Computed values

Compound; Symmetry; Theory; Result
PaRuSn; F-43m, #216; r²SCAN; volume of the unit cell (Z = 4) 280.8 Å³
FeRu5Al4; P4/mmm, #123; r²SCAN; "volume of the unit cell 131.9 Å³; number of formula units Z 1"
SmNiIn; P-62m, #189; r²SCAN; volume of the unit cell (Z = 3) 186.8 Å³
CoGaSn2Sb3; P-1; r2SCAN+rVV10; "volume of the unit cell (28 atoms) 768.3 Å³; volume per atom 27.44 Å³"